Computed values

Formula & System & Method & Remark & Result \\
\hline
Ti substituting for Ni at the NiGe(010)/Ge(001) interface & 2D concentration of 1.55×10¹⁴ atoms per cm² & HSE06 & an idealized interface; the same calculation in r2SCAN failed its lab check & solute energy relative to the main interface site (substituted for Ni, second atomic layer on the NiGe side) 0.00 eV; ΔE (substituting for Ni in bulk NiGe, relative to the main interface site) 0.97 eV \\
Tl in place of Ge or Si at the interface of Ge on Si(111) & 1.95×10¹⁴ per cm² & HSE06 & - & site energy w.r.t. the main interface site (substitutional, bulk-like Si) 0.37 eV; relative energy E_rel on a lattice site in the 1st atomic plane of Ge (main interface site taken as zero) 0.06 eV; energy for Ge-site substitution in the second atomic layer of Ge with respect to the main interfacial site 0.00 eV; site energy w.r.t. the main interface site (substitutional, bulk-like Ge) -0.06 eV \\
fluorine interstitial defect at the interface formed by Si0.75Ge0.25 on the (001) face of silicon & 2D concentration of 1.69×10¹⁴ atoms per cm² & r2SCAN & the alloy is an ordered stand-in & energy difference, interstitial in the Si interior minus principal interface site 0.04 eV; ΔE (interface interstitial minus main interface site) 0.00 eV; E(interstitial in Si0.75Ge0.25 bulk) − E(main interface site) 0.00 eV \\
Al_Si substitutional impurity at the PtSi(001)∥Si(001) interface & 2D concentration of 0.84×10¹⁴ atoms per cm² & r2SCAN & an idealized interface; this method failed its lab check & ΔE (substituting for Si in bulk PtSi, relative to the main interface site) -0.13 eV \\
Se-for-Si substitution at the TiSi2(010)/Si(001) interface, TiSi2 in the C54 phase & 2D concentration of 1.35×10¹⁴ atoms per cm² & r2SCAN & the contact is strongly strained; an idealized interface; this method failed its lab check & −E_seg for a dopant on the Si site in bulk C54-TiSi2, with E_seg = E(main interface site) − E(bulk) 0.66 eV \\
Ge_Al or Ge_Ga at the Al0.25Ga0.75As/GaAs(001) interface & 2D concentration of 1.56×10¹⁴ atoms per cm² & r2SCAN & - & ΔE (substituting for Ga in bulk GaAs, relative to the main interface site) 0.02 eV; dopant energy when replacing gallium in the seventh atomic layer on the GaAs side, referenced to the principal interface site 0.02 eV; relative energy (substituting for Ga in atomic layer 3 of GaAs, vs. main interface site) 0.05 eV; energy on the Ga site in the first atomic layer of GaAs relative to the main interface site 0.02 eV; solute energy relative to the main interface site (substituted for Al, second atomic layer on the Al0.25Ga0.75As side) 0.05 eV; solute energy relative to the main interface site (substituted for Ga, second atomic layer on the Al0.25Ga0.75As side) 0.00 eV \\
Sb-for-N substitution at the Pt/GaN interface, Pt(311) on GaN(10-10) & 2D concentration of 2.02×10¹⁴ atoms per cm² & r2SCAN & a nearly equal site gives another shift; a lone dopant may differ; an idealized interface; this method failed its lab check on Si and Ge & ΔE (substituting for N in bulk GaN, relative to the main interface site) 6.40 eV; energy at the N site in the sixth atomic layer of GaN relative to the main interface site 6.39 eV; relative energy (substituting for N in atomic layer 3 of GaN, vs. main interface site) 4.38 eV; solute energy relative to the main interface site (substituted for N, second atomic layer on the GaN side) 3.09 eV; substitutional site energy on the N site at the interface, relative to the main interface site 0.00 eV \\
Co substituting for Ti at the Ti5Si3(0001)/Si(111) interface & 2D concentration of 1.95×10¹⁴ atoms per cm² & r2SCAN & another sort of site lies lower; a nearly equal site gives another shift; the contact is strongly strained; an idealized interface; this method failed its lab check & site energy w.r.t. the main interface site (substitutional, bulk-like Si) 2.06 eV; ΔE (interface interstitial minus main interface site) -0.44 eV; energy on the Ti site in the first atomic layer of Ti5Si3 relative to the main interface site 0.00 eV; relative energy (substituting for Ti in atomic layer 3 of Ti5Si3, vs. main interface site) 0.34 eV; E(interstitial in Ti5Si3 bulk) − E(main interface site) 0.12 eV \\
Sc_Ga or Sc_In at the In0.5Ga0.5As/InP(001) interface & 2D concentration of 1.43×10¹⁴ atoms per cm² & HSE06 & - & ΔE (substituting for In in bulk InP, relative to the main interface site) 0.01 eV; relative energy (substituting for In in atomic layer 3 of InP, vs. main interface site) 0.00 eV; ΔE (substituting for Ga in bulk In0.5Ga0.5As, relative to the main interface site) 0.22 eV \\
Au/β-Ga2O3 junction, Au(001) on β-Ga2O3(100), with F_O at the interface & 2D concentration of 2.83×10¹⁴ atoms per cm² & HSE06 & a lone dopant may differ; an idealized interface; the same calculation in r2SCAN failed its lab check on Si and Ge & substitutional impurity energy on the O site in bulk β-Ga2O3, relative to the main interface site 0.86 eV; substitutional site energy on the O sublattice in the fifth atomic layer of β-Ga2O3, with the main interface site as zero 0.71 eV; E(X_O, first atomic layer of β-Ga2O3) − E(X, main interface site) 0.00 eV \\
Ag/Si junction, Ag(111) on Si(111), with substitutional B on the Si site at the interface & 2D concentration of 1.95×10¹⁴ atoms per cm² & r2SCAN & a nearly equal site gives another shift; an idealized interface; this method failed its lab check & site energy w.r.t. the main interface site (substitutional, bulk-like Si) 0.25 eV; substitutional dopant energy in the sixth silicon atomic layer from the interface, referenced to the primary interface site 0.16 eV; relative energy (Si site in the 3rd Si atomic layer vs. main interface site) 0.04 eV; energy for Si-site substitution in the second atomic layer of Si with respect to the main interfacial site 0.00 eV; relative energy E_rel on a lattice site in the 1st atomic plane of Si (main interface site taken as zero) 0.17 eV; energy difference, interstitial in the Ag interior minus principal interface site 1.57 eV \\
C substituting for As at the As-terminated ErAs(001)/GaAs(001) interface & 2D concentration of 1.56×10¹⁴ atoms per cm² & r2SCAN & an idealized interface; this method failed its lab check on Si and Ge & ΔE (substituting for As in bulk GaAs, relative to the main interface site) 0.26 eV; dopant energy when replacing arsenic in the seventh atomic layer on the GaAs side, referenced to the principal interface site 0.18 eV; relative energy (substituting for As in atomic layer 3 of GaAs, vs. main interface site) 0.00 eV; energy on the As site in the first atomic layer of GaAs relative to the main interface site 0.76 eV; ΔE (substituting for As in bulk ErAs, relative to the main interface site) 1.04 eV \\
C_Si substitutional impurity at the CoSi2(110)∥Si(110) interface & 2D concentration of 1.59×10¹⁴ atoms per cm² & r2SCAN & another sort of site lies lower; the contact is strongly strained; a lone dopant may differ; an idealized interface; this method failed its lab check & site energy w.r.t. the main interface site (substitutional, bulk-like Si) 0.21 eV; substitutional impurity energy in the fifth atomic plane of silicon, referenced to the principal interfacial site 0.19 eV; relative energy (Si site in the 3rd Si atomic layer vs. main interface site) 0.14 eV; energy for Si-site substitution in the second atomic layer of Si with respect to the main interfacial site 0.00 eV; relative energy E_rel on a lattice site in the 1st atomic plane of Si (main interface site taken as zero) 0.25 eV; ΔE (interface interstitial minus main interface site) -0.12 eV \\